Calculated properties

Calculations on SnPbDyNa (space group No. 99) with r2SCAN yield a cell volume of 110.0 Å³, a number of atoms in the cell of 4 and a volume per atom of 27.50 Å³.
With HSE06, we obtain for ZnNa2Se2 (space group No. 72) a unit-cell volume (Z = 4) of 479.8 Å³ and a volume per atom of 23.99 Å³.